Within r2SCAN meta-GGA, Pt2SrB in No. 180 is found to have a conventional cell volume of 209.0 Å³ and a number of atoms in the cell of 12. In2TeMoO8 in No. 65 was studied in SOGGA11, where its conventional cell volume (Z = 2) equals 315.4 Å³ and its volume per atom equals 13.14 Å³. Within r2SCAN meta-GGA, AgTi2N in No. 164 is found to have a conventional cell volume (8 atoms) of 109.0 Å³. Al3Ga2InN6 in No. 156 was studied in DFT (PBEsol), where its conventional cell volume (12 atoms) equals 138.7 Å³ and its volume per atom equals 11.56 Å³. Within r2SCAN+rVV10, CmPdBi in No. 216 is found to have a conventional cell volume of 307.0 Å³ and a number of atoms in the cell of 12. Within DFT-LDA, orthorhombic Cu2GeSe3 in Imm2 is found to have a conventional cell volume (12 atoms) of 253.0 Å³. Within r2SCAN+rVV10, Sn5O8 in No. 29 is found to have a conventional cell volume of 718.1 Å³ and a number of formula units Z of 4. CdHg3SSeTe2 in Cm was studied in DFT (PBEsol), where its conventional cell volume equals 488.0 Å³ and its number of atoms in the cell equals 16. Within HSE06 hybrid DFT, Cu2CaSiSe2Te2 in No. 5 is found to have a conventional cell volume (16 atoms) of 418.4 Å³. Within DFT-LDA, ordered Ge0.5Sn0.5OI in No. 99 (remark: doubtful: it relaxed to a cell whose proportions differ from the given one's by over 8%) is found to have a conventional cell volume of 123.0 Å³ and a number of atoms in the cell of 6. Within r2SCAN meta-GGA, TiIrSn in Pnma is found to have a conventional cell volume of 214.9 Å³ and a number of atoms in the cell of 12. Within HSE06 hybrid DFT, NiNbTaSi2 in No. 8 is found to have a conventional cell volume (Z = 2) of 139.6 Å³.